r2SCAN meta-GGA predicts that LaWGe3 (P63/mmc) has an elastic constant (C11) of 229 GPa, an elastic constant (C12) of 77.1 GPa, an elastic constant (C13) of 65.3 GPa, an elastic constant (C33) of 222 GPa and an elastic constant (C44) of 76.9 GPa.

r2SCAN meta-GGA gives FeNi3 (Pmmn) an elastic constant (C44) of 90.2 GPa, an elastic constant (C55) of 81.4 GPa and an elastic constant (C66) of 88.5 GPa.

r2SCAN meta-GGA gives Zr6P2O (C2/m) an elastic constant (C46) of 4.1 GPa.

r2SCAN+rVV10 gives C6H6N4S4 (C2/c) an elastic constant (C44) of 15.0 GPa, an elastic constant (C55) of 9.1 GPa, an elastic constant (C66) of 10.3 GPa, an elastic constant (C15) of -8.0 GPa, an elastic constant (C25) of 4.3 GPa and an elastic constant (C35) of -1.9 GPa.